Simulation summary

[HISS] Sr₂Au₃Ge (R3̄m, no. 166), biaxially strained by +1.5% in the (0001) plane: softest optical mode frequency at q = 0 (negative if unstable) = 32.08 1/cm
[PBEsol] FePt₃Ni₂ (Cmmm, no. 65): softest optical mode frequency at q = 0 (negative if unstable) = 103.7 1/cm
[PET-OMAD-S (machine-learned potential)] niobia (C2/m, no. 12) (remark: doubtful: a label or description may not fit the structure that was computed): softest optical mode frequency at q = 0 (negative if unstable) = 51.53 1/cm
[PET-MAD-S 1.6 (machine-learned potential)] Ba₂Mg (I4/mmm, no. 139), constrained to the Ba₂Al lattice: softest optical mode frequency at q = 0 (negative if unstable) = 50.99 1/cm
[MACE-MPA-0 (machine-learned potential)] Sc2Ti4O11 (C2/m): softest optical mode frequency at q = 0 (negative if unstable) = 106.6 1/cm
[EAM (force field)] D022 tantalum trialuminide, biaxially strained by -1% in the (100) plane: softest optical mode frequency at q = 0 (negative if unstable) = 114.2 1/cm
[r²SCAN] indium(III) antimonide, under uniaxial strain of +1.2% in the [110] direction: softest optical mode frequency at q = 0 (negative if unstable) = 171.4 1/cm
[HSE06] Pd₂CuSn₄ (R3̄m, no. 166): softest optical mode frequency at q = 0 (negative if unstable) = 51.41 1/cm
[PBEsol] HfTaPt10 (C2/m), -2% biaxial strain in the (001) plane: softest optical mode frequency at q = 0 (negative if unstable) = 74.45 1/cm
[MACE-MPA-0 (machine-learned potential)] In2Ga2S5Se (C2): softest optical mode frequency at q = 0 (negative if unstable) = 43.75 1/cm
[SevenNet-0 (machine-learned potential)] Cd2AsI (I-42d), at 2 GPa: softest optical mode frequency at q = 0 (negative if unstable) = 30.62 1/cm
[PBEsol] SrTaP₂O₈ (C2/m, no. 12), biaxially strained by +1% in the (001) plane: softest optical mode frequency at q = 0 (negative if unstable) = 39.03 1/cm